Calculated properties

r2SCAN with HSE06 band edges run on LiNbO3-type ZnGeO3, Sm at the Zn position, optimal growth conditions for forming the defect finished: defect formation energy E^f for a mid-gap Fermi level = -0.05 eV
r2SCAN+rVV10 with HSE06 band edges run on Hg1 Mg1 P4 Sn2 (I-4), vanadium at the Sn position, Wyckoff 2d, x = 0, y = 0.5, z = 0.75, most favourable chemical potentials for this defect finished: defect formation energy E^f for a mid-gap Fermi level = 1.78 eV
r2SCAN with HSE06 band edges run on M'-type LuTaO4, Zr at the Lu position, optimal growth conditions for forming the defect finished: defect formation energy E^f for a mid-gap Fermi level = -1.23 eV
r2SCAN with HSE06 band edges run on TiO2-II (Pbcn), Sm on Ti's site, in the growth that favours it most finished: defect formation energy E^f for a mid-gap Fermi level = 1.99 eV
r2SCAN+rVV10 with HSE06 band edges run on Sb1 Se2 (C2/m), O at the Se position, Wyckoff 4i, x = 0.35, y = 0, z = 0.4, growth conditions giving the defect its lowest formation energy finished: defect formation energy E^f for a mid-gap Fermi level = 0.73 eV
r2SCAN with HSE06 band edges run on La3 O6 Y1 (Ia-3), Y interstitial, optimal growth conditions for forming the defect finished: defect formation energy E^f for a mid-gap Fermi level = -1.30 eV
r2SCAN with HSE06 band edges run on Hf1 O4 Ti1 (I-4m2), vacancy on the Hf sublattice, optimal growth conditions for forming the defect (remark: further charges may be stable; By its imaginary polar vibration the perfect crystal would distort at 0 K, and these numbers are for the undistorted form) finished: defect formation energy E^f for a mid-gap Fermi level = 3.96 eV
r2SCAN with HSE06 band edges run on rock-salt ScN, O at the N position, optimal growth conditions for forming the defect (remark: further charges may be stable; Its formation energy is below zero at every Fermi level, so either the crystal takes up this defect in bulk, or a competing phase that would limit it isn't listed) finished: defect formation energy E^f for a mid-gap Fermi level = -1.01 eV